We ran DFT (PBEsol) on Sc2Se3 (P21/m) and found that its harmonic mean of the directional hole effective masses is 0.350 mₑ, its modulus of rigidity (Hill average) is 25.09 GPa, its Hill Young's modulus E_H is 62.97 GPa, its Hill-averaged Poisson ratio is 0.255, its longitudinal wave velocity of the polycrystalline aggregate is 4.079 km/s and its polycrystalline transverse sound velocity is 2.340 km/s.